Calculated properties

HSE predicts that YSbO4 in I41/amd has an electron effective mass m* of 0.43 m_e.
GLLB-SC predicts that cubic perovskite PbCsF3 has an electron effective mass m* of 0.50 m_e.
r2SCAN+rVV10 predicts that MgRbAsS3 in P21/m has an electron effective mass m* of 0.46 m_e.
TASK gives LuCaNaF6 in P3 an electron effective mass m* of 1.53 m_e.
r2SCAN+D3(BJ) gives C6H9N5Pd in P-1 (under 2 GPa) (remark: doubtful: the k-points may have missed a band edge, or a crossing of bands) an electron effective mass m* of 5.01 m_e.
r2SCAN+rVV10 predicts that Bi4SeS5 in C2/m has an electron effective mass m* of 0.22 m_e.
r2SCAN+rVV10 gives W2TlRb3S8 in P-3m1 an electron effective mass m* of 1.20 m_e.
r²SCAN gives scheelite-type MoSrO4 in I41/a (under 12 GPa) an electron effective mass m* of 2.99 m_e.
r2SCAN+rVV10 gives C9H8MnO6 in P21 an electron effective mass m* of 6.80 m_e.
r²SCAN predicts that AgAsS2 in Cc has an electron effective mass m* of 0.67 m_e.
MGGAC predicts that CO2 in P42/mnm (under 1.5 GPa) has an electron effective mass m* of 0.71 m_e.
GGA-PBEsol predicts that Mg3TeSe2 in Immm (remark: doubtful) has an electron effective mass m* of 0.26 m_e.
r2SCAN+rVV10 gives NaSbSe2 in C2/c an electron effective mass m* of 0.27 m_e.
GGA-PBEsol predicts that Al2GaBN4 in P2/m has an electron effective mass m* of 0.40 m_e.
r²SCAN predicts that OsO5P in C2/c has an electron effective mass m* of 3.40 m_e.
r2SCAN+rVV10 predicts that Cs3Ca2I2Cl5 in I4/mmm has an electron effective mass m* of 0.83 m_e.
r²SCAN predicts that K3Sb4O13B in P-1 has an electron effective mass m* of 0.44 m_e.
LDA gives AlInCaSe4 in I-4 (remark: doubtful: it relaxed to a cell whose proportions differ from the given one's by over 8%) an electron effective mass m* of 0.23 m_e.
r²SCAN predicts that LiSc2TaN4 in Fmm2 has an electron effective mass m* of 0.49 m_e.
r2SCAN+U gives NiDy2BaO5 in Immm an electron effective mass m* of 0.77 m_e.
r2SCAN+rVV10 predicts that Bi2Na8Se in Immm has an electron effective mass m* of 0.09 m_e.
r2SCAN+D3(BJ)-ATM predicts that Al5PAs3Sb in R3m has an electron effective mass m* of 0.33 m_e.
r2SCAN+rVV10 gives W2MoTe6 in P3m1 an electron effective mass m* of 0.72 m_e.
rev-vdW-DF2 predicts that PtSn2S6 in P-3m1 has an electron effective mass m* of 0.42 m_e.